First-principles data

## BaNiIrCu (space group R3m)
r2SCAN results
distance to the convex hull: 38 meV per atom
atomization energy per atom: 4.55 eV per atom
density of states at the Fermi energy: 0.42 per eV per atom
unrenormalized Sommerfeld coefficient γ0: 4.00 mJ/(mol K²)
ρ: 8.94 g/cm3
formation energy with SOC: -0.123 eV per atom

## La₄GaTeS₂ (space group P2/m, #10)
r2SCAN+rVV10 results
distance to the convex hull: 68 meV per atom
atomization energy per atom: 5.39 eV per atom
density of states at the Fermi energy: 0.53 per eV per atom
unrenormalized Sommerfeld coefficient γ0: 10.00 mJ/(mol K²)
ρ: 5.88 g/cm3
formation energy with SOC: -1.809 eV per atom